First-principles data

Compound & Symmetry & Theory & Result \\
\hline
RbBiS2 & R-3m & r²SCAN+rVV10 & first moment of the normalized rubidium partial phonon density of states 82 cm-1; first moment of the normalized bismuth partial phonon density of states 73 cm-1; first moment of the normalized sulfur partial phonon density of states 187 cm-1 \\
Mo$_2$C & Pnnm, no. 58 & r2SCAN & first moment of the normalized molybdenum partial phonon density of states 193 cm-1; first moment of the normalized carbon partial phonon density of states 602 cm-1 \\